Ag2MnF8 (P-3m1) by r2SCAN+U → mean Bader atomic volume of silver 17.1 Å³, mean Bader atomic volume of manganese 6.2 Å³, mean Bader atomic volume of fluorine 13.4 Å³
GaZn3Ba4 (Pmm2) by r2SCAN → mean Bader atomic volume of barium 35.1 Å³, mean Bader atomic volume of zinc 33.2 Å³, mean Bader atomic volume of gallium 36.6 Å³
La2Rh4Ge3Si (P-4m2) by r2SCAN → mean Bader atomic volume of lanthanum 20.5 Å³, mean Bader atomic volume of rhodium 19.8 Å³, mean Bader atomic volume of germanium 16.2 Å³, mean Bader atomic volume of silicon 14.5 Å³
C4H8Cl4O2Te (Cmcm) by r2SCAN+rVV10 → mean Bader atomic volume of carbon 7.6 Å³, mean Bader atomic volume of hydrogen 6.0 Å³, mean Bader atomic volume of oxygen 12.9 Å³, mean Bader atomic volume of tellurium 18.3 Å³, mean Bader atomic volume of chlorine 30.9 Å³